Computed values

With r2SCAN+rVV10, we obtain for W2Hf2BaK3O12 in P-4m2 a rigidity modulus of 119 GPa and an E-modulus of 297 GPa.

With r2SCAN+D3(BJ), we obtain for Ta2BSe2 in R-3m a V/N of 17.7 Å^3/atom.

With DFT-r2SCAN, we obtain for Pd4Si in Fdd2 a D(E_F) of 0.45 per eV per atom.

Calculations on Ti2PdO6 in P42/mnm (treated as non-magnetic) with DFT-r2SCAN yield an E_form of -2.34 eV/atom.

With DFT-r2SCAN, we obtain for Al5Mn6V in Immm a free-carrier plasma frequency of 3.96 eV, an rms Fermi velocity ⟨v_F²⟩^(1/2) of 3.90 ×10⁵ m/s, a ρ_0λ product of 14.5 ×10⁻¹⁶ Ω m², a lowest free-carrier plasma energy of 3.46 eV, a largest principal plasma frequency of 4.22 eV and a ρλ product along the best axis of 12.7 ×10⁻¹⁶ Ω m².

With r2SCAN+rVV10, we obtain for Sr3TeSe2 in P-3m1 (at 300 K) a median mean free path of heat-carrying phonons of 28 nm, a median phonon group velocity (heat-carrying modes) of 1.9 km/s and a median relaxation time of heat-carrying phonons of 14 ps.

Calculations on wolframite-type NiMoO4 in P2/c (-2% biaxial strain in the (001) plane) with DFT-PBEsol (remark: not the ground state) yield a frequency of the lowest Γ-point optical mode (negative values denote imaginary frequencies) of 112.5 1/cm.

Calculations on 193Ir Mössbauer spectroscopy of IrRa3O6 in C2/m with DFT-r2SCAN yield a chemical isomer shift of Ir relative to iridium metal of 0.93 mm/s.

Calculations on C13H11BrO2 in P21 with r2SCAN+SOC yield a valence-band spin splitting Δ_v of 2 meV and a SOC-induced conduction-band spin splitting of 0.00 meV.

With DFT-r2SCAN, we obtain for Li7N2Br in Cmmm a N 2p orbital occupancy per atom of 5.0, a centroid of the occupied N 2p PDOS (E_VBM = 0) of -0.73 eV, a Br 4p orbital occupancy per atom of 5.6 and a centroid of the occupied Br 4p PDOS (E_VBM = 0) of -4.40 eV.

With DFT-r2SCAN, we obtain for Y4PtSeS2 in P2/m an avg. Im ε_inter for λ from 800 to 2500 nm of 22.

Calculations on YB12H12 in C2/c with DFT-r2SCAN (remark: elastically unstable) yield a C44 of 0.7 GPa, a C55 of 1.7 GPa, a C66 of -3.5 GPa, a C15 of 0.2 GPa, a C25 of -0.5 GPa and a C35 of -0.2 GPa.